Computed values

Calculations on HfGeO₄ (space group P2₁/m) with DFT-LDA yield a cell volume V (Z = 2) of 131.2 Å³. Calculations on CrPt (space group P6₃/mmc) with r2SCAN meta-GGA yield a cell volume V of 58.80 Å³, a number of atoms in the cell of 4 and a volume per atom of 14.70 Å³. With r2SCAN meta-GGA, we obtain for CaMg5Zn2 (space group Immm) a cell volume V of 355.5 Å³ and a number of formula units Z of 2. With r2SCAN+U, we obtain for CsCr3F9 (space group P6/mmm) a cell volume V (Z = 1) of 188.9 Å³. Calculations on LiCuIn₂Te₄ (space group I4̄) with HSE06 hybrid DFT yield a cell volume V (Z = 2) of 507.2 Å³. Calculations on La₆AuIn₃ (space group Pnnm) with r2SCAN meta-GGA yield a cell volume V (Z = 2) of 650.6 Å³. Calculations on TlCa₂BiCl₈ (space group P2/m) with r2SCAN+rVV10 yield a cell volume V (12 atoms) of 356.5 Å³. With MACE-MPA-0 (machine-learned potential), we obtain for Ag₂CdGeSe₃Te (space group Cm) a cell volume V (Z = 2) of 462.2 Å³. With SevenNet-0+D3(BJ) (machine-learned potential), we obtain for K2NiF4-type Rb₂MgF₄ a cell volume V (Z = 2) of 231.1 Å³. With rev-vdW-DF2, we obtain for Al3AsSeS2 (space group Cm) a cell volume V (Z = 2) of 291.7 Å³. With vdW-DF-C09, we obtain for LiBSe2 (space group I-42d) a cell volume V of 286.4 Å³ and a number of formula units Z of 4. Calculations on Pt₄CuAl₃ (space group Fmmm) with PET-OMAD-S (machine-learned potential) yield a cell volume V of 445.3 Å³ and a number of formula units Z of 4. Calculations on Ta₂Se₅ (space group Pmmn) with rev-vdW-DF2 yield a cell volume V of 448.6 Å³ and a number of atoms in the cell of 14. Calculations on TiAl5 (space group C2/m) with optB86b-vdW yield a cell volume V (Z = 2) of 195.4 Å³ and a volume per atom of 16.28 Å³. With r2SCAN+rVV10, we obtain for RbAgHfTe₃ (space group Cmcm) a cell volume V (24 atoms) of 746.4 Å³. Calculations on BeCO₃ (space group P3₁21) with r2SCAN0 yield a cell volume V (15 atoms) of 127.8 Å³.